formula; symmetry; method; AMSET input high-frequency relative permittivity
Zr₂N₂Se; #194; perturbation theory (r²SCAN); 9.3